DFT results

According to r²SCAN, Zr5YO12 [P1] has a total magnetic moment per formula unit of 1.00 μB.
According to r2SCAN+rVV10, LiBiO4H2 [C2/m] has a total magnetic moment per formula unit of 0.00 μB.
At the mBEEF level, Fe2HoB2 [I4/mmm] shows a magnetic moment of 5.72 μB per formula unit.
According to r²SCAN, Al3Mn4Nb2C3 [C2/c] has a net moment per formula unit of 0.00 μB.
According to vdW-DF3-opt2, Th2CSb [R-3m] has a total magnetic moment per formula unit of 0.00 μB.
According to LDA (VWN), cubic GaV4S8 has a net magnetisation per formula unit of 0.00 Bohr magnetons.
At the rMS-RPBEl level, Sn4GaZnMn6 [P6/mmm] (remark: another spin order may be lower) shows a magnetic moment per formula unit of 16.14 μB.
At the GGA-PBE level, Ag6TlTe3 [P63] shows a magnetic moment of 0.00 μB per formula unit.
At the PBE0 level, ScAlF6 [Fm-3m] shows a total magnetization of 0.00 μB per formula unit.
At the r²SCAN level, Zr4BaSi2 [P4/mmm] shows a total magnetic moment per formula unit of 0.00 μB.
At the r²SCAN level, CuV4S8 [F-43m] shows a total magnetic moment of 5.17 μB/formula unit.
According to r²SCAN, La3BiCu2O8 [P4mm] has a total magnetization of 0.00 μB per formula unit.